## Cu4BaS3 (#63), free holes
r²SCAN + spin-orbit coupling results
remark: The undoped crystal's own electrons and holes change the coefficient by 10 μV/K or more up to 10¹⁸ per cm³ at 300 K, up to 10¹⁹ at 600 K and up to 10²⁰ at 900 K, and the second set's often at heavier doping and lower temperature too. Those values, of which some even have their sign reversed, hang on the gap, and on giving electrons and holes the same relaxation time. r2SCAN usually makes a gap too narrow. HSE06 gives these bands a gap of 0.88 eV
Seebeck coefficient S at T = 300 K and doping concentration 1e+18 cm⁻³: 381 μV/K
Seebeck coefficient S at T = 300 K and doping concentration 1e+19 cm⁻³: 267 μV/K
Seebeck coefficient S at T = 300 K and doping concentration 1e+20 cm⁻³: 104 μV/K
Seebeck coefficient S at T = 300 K and doping concentration 1e+21 cm⁻³: 29 μV/K

## SnHgCu2Te3Se (#8), electrons as charge carriers
r²SCAN + spin-orbit coupling results
remark: The undoped crystal's own electrons and holes change the coefficient by 10 μV/K or more up to 10¹⁹ per cm³ at 300 K, up to 10²⁰ at 600 K and up to 10²⁰ at 900 K, and the second set's often at heavier doping and lower temperature too. Those values, of which some even have their sign reversed, hang on the overlap, and on giving electrons and holes the same relaxation time. r2SCAN can close a real gap. HSE06 gives these bands a gap of 0.15 eV
Seebeck coefficient S at T = 300 K and doping concentration 1e+18 cm⁻³: 6 μV/K
Seebeck coefficient S at T = 300 K and doping concentration 1e+19 cm⁻³: 1 μV/K
Seebeck coefficient S at T = 300 K and doping concentration 1e+20 cm⁻³: -44 μV/K
Seebeck coefficient S at T = 300 K and doping concentration 1e+21 cm⁻³: -16 μV/K

## Dy2O6S (#15), electrons as charge carriers
HSE06 results
Seebeck coefficient S at T = 300 K and doping concentration 1e+18 cm⁻³: -509 μV/K
Seebeck coefficient S at T = 300 K and doping concentration 1e+19 cm⁻³: -313 μV/K
Seebeck coefficient S at T = 300 K and doping concentration 1e+20 cm⁻³: -137 μV/K
Seebeck coefficient S at T = 300 K and doping concentration 1e+21 cm⁻³: -36 μV/K

## luzonite-type In0.25Ga0.75As, electrons as charge carriers
r²SCAN + spin-orbit coupling results
remark: The undoped crystal's own electrons and holes change the coefficient by 10 μV/K or more up to 10¹⁸ per cm³ at 900 K, and the second set's often at heavier doping and lower temperature too. Those values hang on the gap, and on giving electrons and holes the same relaxation time. r2SCAN usually makes a gap too narrow. HSE06 gives these bands a gap of 0.89 eV
Seebeck coefficient S at T = 300 K and doping concentration 1e+18 cm⁻³: -122 μV/K
Seebeck coefficient S at T = 300 K and doping concentration 1e+19 cm⁻³: -40 μV/K

## SnGeO3 (P21/c), electrons
r²SCAN + spin-orbit coupling results
Seebeck coefficient S at T = 300 K and doping concentration 1e+18 cm⁻³: -431 μV/K
Seebeck coefficient S at T = 300 K and doping concentration 1e+19 cm⁻³: -238 μV/K
Seebeck coefficient S at T = 300 K and doping concentration 1e+20 cm⁻³: -83 μV/K
Seebeck coefficient S at T = 300 K and doping concentration 1e+21 cm⁻³: -27 μV/K

## tetradymite-type Sb2Te2Se (R-3m), electrons
r²SCAN + spin-orbit coupling results
remark: The undoped crystal's own electrons and holes change the coefficient by 10 μV/K or more up to 10¹⁸ per cm³ at 300 K, up to 10¹⁹ at 600 K and up to 10¹⁹ at 900 K, and the second set's often at heavier doping and lower temperature too. Those values, of which some even have their sign reversed, hang on the gap, and on giving electrons and holes the same relaxation time. r2SCAN usually makes a gap too narrow. HSE06 gives these bands a gap of 0.03 eV
Seebeck coefficient S at T = 300 K and doping concentration 1e+18 cm⁻³: -214 μV/K
Seebeck coefficient S at T = 300 K and doping concentration 1e+19 cm⁻³: -120 μV/K
Seebeck coefficient S at T = 300 K and doping concentration 1e+20 cm⁻³: -57 μV/K

## MgBa2SeO6 (#225), electrons as charge carriers
HSE06 + spin-orbit coupling results
Seebeck coefficient S at T = 300 K and doping concentration 1e+18 cm⁻³: -356 μV/K
Seebeck coefficient S at T = 300 K and doping concentration 1e+19 cm⁻³: -171 μV/K
Seebeck coefficient S at T = 300 K and doping concentration 1e+20 cm⁻³: -49 μV/K

## Na2CuP (Cmcm), electrons
HSE06 + spin-orbit coupling results
Seebeck coefficient S at T = 300 K and doping concentration 1e+18 cm⁻³: -391 μV/K
Seebeck coefficient S at T = 300 K and doping concentration 1e+19 cm⁻³: -203 μV/K
Seebeck coefficient S at T = 300 K and doping concentration 1e+20 cm⁻³: -80 μV/K
Seebeck coefficient S at T = 300 K and doping concentration 1e+21 cm⁻³: -31 μV/K

## Zn4RbP3 (#123), electrons as charge carriers
HSE06 + spin-orbit coupling results
Seebeck coefficient S at T = 300 K and doping concentration 1e+18 cm⁻³: -414 μV/K
Seebeck coefficient S at T = 300 K and doping concentration 1e+19 cm⁻³: -218 μV/K
Seebeck coefficient S at T = 300 K and doping concentration 1e+20 cm⁻³: -49 μV/K

## ZnCaSi3O8 (#2), electrons as charge carriers
r²SCAN + spin-orbit coupling results
Seebeck coefficient S at T = 300 K and doping concentration 1e+18 cm⁻³: -403 μV/K
Seebeck coefficient S at T = 300 K and doping concentration 1e+19 cm⁻³: -212 μV/K
Seebeck coefficient S at T = 300 K and doping concentration 1e+20 cm⁻³: -68 μV/K

## InCuTeS (#9), electrons as charge carriers
HSE06 + spin-orbit coupling results
Seebeck coefficient S at T = 300 K and doping concentration 1e+18 cm⁻³: -227 μV/K
Seebeck coefficient S at T = 300 K and doping concentration 1e+19 cm⁻³: -81 μV/K
Seebeck coefficient S at T = 300 K and doping concentration 1e+20 cm⁻³: -27 μV/K

## CdMg2TeSe2 (#36), electrons as charge carriers
r²SCAN + spin-orbit coupling results
Seebeck coefficient S at T = 300 K and doping concentration 1e+18 cm⁻³: -282 μV/K
Seebeck coefficient S at T = 300 K and doping concentration 1e+19 cm⁻³: -113 μV/K
Seebeck coefficient S at T = 300 K and doping concentration 1e+20 cm⁻³: -29 μV/K

## LaF3 (#185), free holes
r²SCAN + spin-orbit coupling results
Seebeck coefficient S at T = 300 K and doping concentration 1e+18 cm⁻³: 633 μV/K
Seebeck coefficient S at T = 300 K and doping concentration 1e+19 cm⁻³: 435 μV/K
Seebeck coefficient S at T = 300 K and doping concentration 1e+20 cm⁻³: 245 μV/K
Seebeck coefficient S at T = 300 K and doping concentration 1e+21 cm⁻³: 104 μV/K

## Ga2Ca2GeO7 (#4), free holes
HSE06 + spin-orbit coupling results
remark: The holes are so heavy that they may hop rather than move in bands, which the calculation assumes
Seebeck coefficient S at T = 300 K and doping concentration 1e+18 cm⁻³: 695 μV/K
Seebeck coefficient S at T = 300 K and doping concentration 1e+19 cm⁻³: 496 μV/K
Seebeck coefficient S at T = 300 K and doping concentration 1e+20 cm⁻³: 300 μV/K
Seebeck coefficient S at T = 300 K and doping concentration 1e+21 cm⁻³: 121 μV/K

## AlInCu2Se4 (#121), electrons as charge carriers
r²SCAN + spin-orbit coupling results
remark: The undoped crystal's own electrons and holes change the coefficient by 10 μV/K or more up to 10¹⁸ per cm³ at 600 K and up to 10¹⁹ at 900 K, and the second set's often at heavier doping and lower temperature too. Those values hang on the gap, and on giving electrons and holes the same relaxation time. r2SCAN usually makes a gap too narrow. HSE06 gives these bands a gap of 1.14 eV
Seebeck coefficient S at T = 300 K and doping concentration 1e+18 cm⁻³: -204 μV/K
Seebeck coefficient S at T = 300 K and doping concentration 1e+19 cm⁻³: -72 μV/K
Seebeck coefficient S at T = 300 K and doping concentration 1e+20 cm⁻³: -29 μV/K

## CuSiAsS (#160), electrons as charge carriers
HSE06 + spin-orbit coupling results
Seebeck coefficient S at T = 300 K and doping concentration 1e+18 cm⁻³: -484 μV/K
Seebeck coefficient S at T = 300 K and doping concentration 1e+19 cm⁻³: -289 μV/K
Seebeck coefficient S at T = 300 K and doping concentration 1e+20 cm⁻³: -118 μV/K
Seebeck coefficient S at T = 300 K and doping concentration 1e+21 cm⁻³: -41 μV/K